r2SCAN meta-GGA gives orthorhombic F5GaSn in Immm a calculated lowest direct bandgap of 4.406 eV. HSE06 hybrid DFT gives cubic F6RbTc in Fm-3m (+3% (110) biaxial strain, out-of-plane dimension fixed) (remark: doubtful) a calculated lowest direct bandgap of 2.157 eV. RS-DDH gives trigonal Fr2H6Sn in P-3m1 a calculated lowest direct bandgap of 3.058 eV. GW (G₀W₀@r2SCAN) predicts that Mg2TiO4 in C2/m (on the lattice of Mg2ZrO4) has a calculated lowest direct bandgap of 4.548 eV. MGGAC predicts that tetragonal CsH2KPd in I4mm (at the lattice parameters of RbKPdH2) has a calculated lowest direct bandgap of 1.573 eV. HLE17 predicts that Mg2CdZn3Se6 in P3m1 (on the lattice of Mg2CdZn3S6) has a calculated lowest direct bandgap of 2.611 eV. HLE16 gives trigonal O9Sr3Ti2Zr in P-3m1 (-2.4% biaxial strain parallel to (0001)) a calculated lowest direct bandgap of 2.395 eV. HSE06 hybrid DFT gives InGa2AlP4 in I-4 a calculated lowest direct bandgap of 2.384 eV.